DFT results

* BiIrLiAsO₆ [R3, #146]: r2SCAN+rVV10 (remark: doubtful: the cell and its end members may not have kept one structure) mixing energy relative to LiIrBi₂O₆ and LiIrAs₂O₆ in the R3 structure -64.94 meV atom⁻¹